DFT results

* VCo$_{2}$Zn [Fm$\bar{3}$m, No. 225]: r2SCAN formation energy -0.15 eV atom⁻¹